Task: estimate the vdW-DF3-opt2 result for ordered Hf₀.₅Ti₀.₅SnS₂Se₂ in P1.
Answer: enthalpy of formation -0.87 eV atom⁻¹

Task: estimate the r²SCAN result for Rb₄Bi₂O₅ in Cm.
Answer: enthalpy of formation -1.44 eV atom⁻¹

Q: What does r²SCAN give for Sr₇Ru₂O₁₂ in R32?
A: The enthalpy of formation is -2.52 eV atom⁻¹.

Task: estimate the HSE06 result for Cu₇In in Fm3̄m.
Answer: enthalpy of formation 0.00 eV atom⁻¹